Simulation summary

B19 PtTi
functional: r2SCAN+D3
unit cell volume: 60.80 Å³
number of formula units Z: 2

TaV2Pd2 (Fmmm)
functional: PBEsol
remark: doubtful: it relaxed to a cell whose proportions differ from the given one's by over 8%
unit cell volume (20 atoms): 291.9 Å³

La3Sb2Te (P-3m1)
functional: OFR2
unit cell volume: 201.7 Å³
number of atoms in the cell: 6

Sr4SSe3 (P4/mmm)
functional: HSE03
unit cell volume: 240.3 Å³
number of formula units Z: 1

CdAcPO (P4/nmm)
functional: r²SCAN
unit cell volume: 170.3 Å³
number of atoms in the cell: 8

Zr2SrBaO6 (Fm-3m)
functional: PBE
unit cell volume: 595.2 Å³
number of formula units Z: 4

CuAg (P6/mmm)
functional: HSE06
unit cell volume: 103.3 Å³
number of atoms in the cell: 6

InZnTiHf (P4mm)
functional: PET-OMat-S (machine-learned potential)
unit cell volume: 74.72 Å³
number of formula units Z: 1
volume per atom: 18.68 Å³

calcium chloride iodide (CaICl) (P-3m1)
functional: r2SCAN+rVV10
unit cell volume (6 atoms): 200.8 Å³
volume per atom: 33.47 Å³

RuTiTe (F-43m)
functional: N12
unit cell volume: 219.5 Å³
number of formula units Z: 4

Cu6Bi12YO14Se6 (P4mm)
functional: r2SCAN+rVV10
unit cell volume: 670.4 Å³
number of formula units Z: 1

cuprous thiocyanate (CuSCN) (P6_3mc)
functional: r2SCAN+D4
unit cell volume: 133.4 Å³
number of atoms in the cell: 8
volume per atom: 16.68 Å³

indium(II) selenide (InSe) (P-1)
functional: r2SCAN+D4
unit cell volume (4 atoms): 108.7 Å³

Zr3HfN (Pmn2_1)
functional: r²SCAN
unit cell volume: 192.0 Å³
number of formula units Z: 2

Lu2AsPO8 (I-4m2)
functional: r²SCAN
unit cell volume: 290.6 Å³
number of formula units Z: 2

ZnSnO2 (P4mm)
functional: LDA
unit cell volume: 64.45 Å³
number of formula units Z: 1
volume per atom: 16.11 Å³